Q: What does r2SCAN with spin–orbit coupling give for holes in Li₂SeO₄·H₂O in P2₁ (remark: The holes are so heavy that they may hop rather than move in bands, which the calculation assumes)?
A: The Seebeck coefficient at 300 K (doping 1e+18 per cm³) is 820 μV/K, the Seebeck coefficient at 300 K (doping 1e+19 per cm³) is 622 μV/K, the Seebeck coefficient at 300 K (doping 1e+20 per cm³) is 423 μV/K and the Seebeck coefficient at 300 K (doping 1e+21 per cm³) is 224 μV/K.

Task: estimate the HSE06 with spin–orbit coupling result for holes in Mg₂SeS in I-42d.
Answer: Seebeck coefficient at 300 K (doping 1e+18 per cm³) 626 μV/K, Seebeck coefficient at 300 K (doping 1e+19 per cm³) 430 μV/K, Seebeck coefficient at 300 K (doping 1e+20 per cm³) 251 μV/K and Seebeck coefficient at 300 K (doping 1e+21 per cm³) 107 μV/K